Simulation summary

Task: estimate the r²SCAN result for HfRh2Y2 (space group P4/mbm, no. 127).
Answer: DOS(E_F) 0.74 per eV per atom

Task: estimate the r²SCAN+rVV10 result for C3H10Cd2N2Se2 (space group Cmc2_1, no. 36).
Answer: zz component of the N electric-field-gradient tensor in its principal axis system -6.85 ×10²¹ V/m², η_Q(N) 0.36, unsigned quadrupole coupling constant (QCC) of N 3.39 MHz, highest-frequency N NQR line 2.85 MHz, zz component of the Cd electric-field-gradient tensor in its principal axis system 5.01 ×10²¹ V/m² and η_Q(Cd) 0.73

Q: What does r²SCAN+rVV10 give for amorphous B70Si30 oxide (remark: a learned potential made the glass)?
A: The amorphous limit of thermal conductivity (Cahill–Pohl) at 300 K is 0.86 W m⁻¹ K⁻¹, the glass-limit thermal conductivity from Cahill's formula for T ≫ Θ_D is 0.94 W m⁻¹ K⁻¹, the longitudinal wave velocity is 4.35 km/s and the S-wave velocity is 2.59 km/s.

Q: What does PBEsol give for Ba4Cu8Se7Te (space group Pm, no. 6)?
A: The average electron effective mass is 0.14 m₀.

Q: What does r²SCAN give for Ga4IrMg (space group Pmma, no. 51)?
A: The avg. Bader vol. (Mg) is 7.0 Å³, the avg. Bader vol. (Ir) is 23.4 Å³ and the avg. Bader vol. (Ga) is 18.1 Å³.

Task: estimate the r²SCAN+SOC result for Al2InSb3 (space group Cc, no. 9) (remark: The undoped crystal's own electrons and holes change the coefficient by 10 μV/K or more up to 10¹⁸ per cm³ at 900 K, and the second set's often at heavier doping and lower temperature too. Those values hang on the gap, and on giving electrons and holes the same relaxation time. r2SCAN usually makes a gap too narrow. HSE06 gives these bands a gap of 1.39 eV).
Answer: intrinsic Seebeck coefficient at 600 K with DOS scattering 204 uV/K and intrinsic Seebeck coefficient at 900 K with DOS scattering 200 uV/K

Task: estimate the r²SCAN+rVV10 result for GeSb6Te12Ti (space group P3m1, no. 156).
Answer: theoretical density 6.08 g/cm^3 and cohesion energy 3.00 eV/atom

Q: What does r²SCAN+rVV10 give for BaBr8ThTl2 (space group Pmmm, no. 47)?
A: The mean Bader charge on thallium atoms is 0.72 e, the mean Bader charge on barium atoms is 1.58 e, the mean Bader charge on thorium atoms is 2.48 e and the mean Bader charge on bromine atoms is -0.69 e.

Task: estimate the r²SCAN result for B2K3Nb3O12(10-11) surface (space group P-62m, no. 189) (half a plane of NbO termination above K).
Answer: filled surface-state position with respect to the VB maximum 0.27 eV and isotropic part of the surface stress tensor (positive for tension) 0.9 N/m

Task: estimate the r²SCAN with HSE06 band edges result for a Mg interstitial (Mg_i) in monoclinic HfO2 (space group P2_1/c, no. 14) (at the allowed chemical potentials that minimize its formation energy) (remark: further charges may be stable).
Answer: defect formation energy ΔH_D,q (q = +2, E_F = E_V) -5.56 eV and defect formation energy ΔH_D,q (q = +1, E_F = E_V) -0.75 eV

Task: estimate the r²SCAN result for AgAuLaY (space group F-43m, no. 216).
Answer: C11 103 GPa, C12 57.3 GPa and C44 17.2 GPa

Task: estimate the r²SCAN+SOC result for n-type carriers in F2Ge2O (space group C2/m, no. 12).
Answer: (PF/τ)_max (300 K) 18 ×10¹⁰ W/(m K² s), (PF/τ)_max (600 K) 42 ×10¹⁰ W/(m K² s) and (PF/τ)_max (900 K) 55 ×10¹⁰ W/(m K² s)

Task: estimate the r²SCAN+rVV10 result for AtCu(110) surface (space group F-43m, no. 216).
Answer: surface ionization potential (IP) 4.68 eV

Q: What does HSE06+SOC give for free holes in La2N7P3 (space group C2/c, no. 15)?
A: The absolute Seebeck coefficient S(T = 900 K) at doping level N = 1e+18 cm⁻³ is 794 uV/K, the absolute Seebeck coefficient S(T = 900 K) at doping level N = 1e+19 cm⁻³ is 595 uV/K, the absolute Seebeck coefficient S(T = 900 K) at doping level N = 1e+20 cm⁻³ is 398 uV/K and the absolute Seebeck coefficient S(T = 900 K) at doping level N = 1e+21 cm⁻³ is 203 uV/K.

Q: What does r²SCAN give for NiAs-type BiPt?
A: The C11 is 152 GPa, the C12 is 105 GPa, the C13 is 86.8 GPa, the C33 is 215 GPa and the C44 is 31.9 GPa.

Q: What does PBEsol+U give for Ba3CaO6Rh (space group R-3c, no. 167) (remark: without LO-TO splitting)?
A: The top zone-centre optical mode is 552 1/cm.